DFT results

Formula	Space group	lab value	Functional	Result
hexagonal Na3Bi	No. 194	density 3.7 g/cm³	r2SCAN+rVV10	ρ 3.81 g/cc; decomposition energy (negative if stable) -127 meV per atom; cohesive energy E_c 1.98 eV/atom
scandium iron germanide (ScFe2Ge2)	No. 139	-	PBE	ρ 6.55 g/cc; decomposition energy (negative if stable) 77 meV per atom; cohesive energy E_c 4.66 eV/atom; N(E_F) 0.48 per eV per atom